DFT results

1. Pm-3m BaSnO3(110) on Fd-3m ZnAl2S4(110): r2SCAN+rVV10 with HSE06 band edges valence-band edge of the film above that of the substrate -1.55 eV, conduction-band edge of the film above that of the substrate -2.38 eV
2. SrGaF<sub>5</sub> [#15], holes: HSE06+SOC (remark: The holes are so heavy that they may hop rather than move in bands, which the calculation assumes) highest power factor normalised by the relaxation time at 300 K 8.3 ×10¹⁰ W/(m K² s), highest power factor normalised by the relaxation time at 600 K 9.1 ×10¹⁰ W/(m K² s), highest power factor normalised by the relaxation time at 900 K 8.9 ×10¹⁰ W/(m K² s)
3. In<sub>2</sub>VF<sub>6</sub> [#12], alternating spin-up and spin-down (010) planes: BLYP largest on-site spin moment 0.994 μ_B
4. In<sub>2</sub>Te<sub>2</sub>S [#109]: r2SCAN+rVV10 (remark: has imaginary modes) most negative vibrational frequency of the lattice -15 cm^-1, frequency of the highest phonon mode 352 cm^-1, highest long-wavelength LO phonon frequency ω<sub>LO</sub> 350 cm^-1
5. Mn<sub>6</sub>TiO<sub>12</sub> [#2]: r2SCAN+U shifted to the HSE06 gap RI at 589 nm (33° from the c axis) 2.94, refractive index at 589 nm for light polarized at 38° to b 3.02, refractive index for 589 nm light polarised at an angle of 45° to the a-axis 3.25
6. PbIn16Ge7Te32 [I-4]: HSEsol net magnetic moment μ 0.00 μB per atom
7. C3H7NO2 [Pna21]: HSE06 calculated energy band gap 6.93 eV
8. Nd<sub>4</sub>MnOSe<sub>6</sub> [#186]: r2SCAN and PBEsol+U piezoelectric stress coefficient e<sub>33</sub> maximized over crystal orientation 0.50 C/m2, effective d<sub>33</sub> along the optimum direction 7.2 pC/N, maximum shear piezoelectric charge constant 17.3 pC/N, abs(d<sub>h</sub>) 2.6 pC/N, maximum longitudinal piezoelectric voltage coefficient 33.8 mV m/N, highest thickness coupling coefficient k_t² 1.1 %